First-principles data

Within DFT (r2SCAN), hexagonal AlCu3 [P63/mmc] is found to have an ε″ (interband, 3 eV) of 8.0 and an ε″ (interband, 5 eV) of 6.7.

rhombohedral TaAgO3 [R-3] was studied in r2SCAN, for its lowest face, where its E_surf equals 0.41 J/m2 and its ionization potential of the surface equals 5.56 eV.

tetragonal Fr3TeF8 [I-42m] was studied in DFT (r2SCAN), where its magnitude of m_s(Te) with SOC equals 0.17 Bohr magnetons.

Within r2SCAN with HSE06 band edges, the V(O) defect in B-type Dy2O3 (Wyckoff position 4i (0.03, 0, 0.66)) (remark: 4f levels left out) is found to have a (+2/+1) double donor level above the valence band of 3.67 eV, a (+2/+1) double donor level below the conduction band of 1.89 eV, a (+1/0) donor level above the valence band of 4.33 eV, a (+1/0) donor level below the conduction band of 1.23 eV, a (0/−1) acceptor level above the valence band of 5.11 eV and a (0/−1) acceptor level below the conduction band of 0.45 eV.

The V(Zn) defect in monoclinic Zn2HgTe3 [Cc] (Wyckoff position 4a at (0.0, 0.25, 0.5), chemical potentials most favourable to the defect) was studied in r2SCAN+rVV10 with HSE06 band edges, where its formation energy E_f of the defect with charge +2 for a Fermi level at the top of the valence band equals 1.83 eV, its formation energy E_f of the defect with charge 0 for a Fermi level at the top of the valence band equals 1.76 eV, its formation energy E_f of the defect with charge -1 for a Fermi level at the top of the valence band equals 1.79 eV and its formation energy E_f of the defect with charge -2 for a Fermi level at the top of the valence band equals 1.90 eV.

Within hybrid DFT (HSE06), Sc5HfN6 [C2/m] (-1% uniaxial strain along [100]) is found to have a calculated VBM–CBM gap of 0.00 eV.

Within DFT (r2SCAN), tetragonal Co4MoTi5 [P4/mmm] is found to have a 11 component of the elastic stiffness tensor in Voigt notation of 255 GPa, a 12 component of the elastic stiffness tensor in Voigt notation of 131 GPa, a 13 component of the elastic stiffness tensor in Voigt notation of 102 GPa, a 33 component of the elastic stiffness tensor in Voigt notation of 277 GPa, a 44 component of the elastic stiffness tensor in Voigt notation of 59.0 GPa and a 66 component of the elastic stiffness tensor in Voigt notation of 72.4 GPa.

Within DFT-PBEsol, orthorhombic Co2C [Pnnm] ((001) plane strained biaxially by -2.25%) is found to have a wavenumber of the lowest-lying optical phonon at the Brillouin zone centre (negative if imaginary) of 168.7 cm^-1.

Within DFT (r2SCAN), tetragonal Zn2YGe [P4/mmm] is found to have an Y-4d N(E_F) per eV per Y atom of 0.50, a Zn-3d N(E_F) per eV per Zn atom of 0.006, a Ge-4s N(E_F) per eV per Ge atom of 0.018 and a Ge-4p N(E_F) per eV per Ge atom of 0.18.

Within r2SCAN+U, trigonal NbTi2Ba3O9 [P-3m1] is found to have a number of 5p electrons per barium atom in filled states of 5.9, a centroid of the occupied Ba 5p PDOS (E_F = 0) of -13.05 eV, a number of 3d electrons per titanium atom in filled states of 2.0, a centroid of the occupied Ti 3d PDOS (E_F = 0) of -4.94 eV, a number of 4d electrons per niobium atom in filled states of 2.6 and a centroid of the occupied Nb 4d PDOS (E_F = 0) of -6.08 eV.

monoclinic AgV2O10P2 [P21/c] was studied in hybrid DFT (HSE06), where its max abs(m) in V atomic spheres equals 0.72 Bohr magnetons and its max abs(m) in O atomic spheres equals 0.11 Bohr magnetons.

trigonal Mo4W2C5Si [P3m1] was studied in DFT-PBEsol, where its density of electronic states g(E) within roughly 0.4 eV on either side of the Fermi level equals 0.347 states/eV per atom, its Hill shear modulus equals 213.3 GPa, its Hill-averaged Young's modulus equals 530.0 GPa, its elastic constant C11 equals 562.9 GPa, its elastic constant C12 equals 223.2 GPa and its elastic constant C13 equals 203.5 GPa.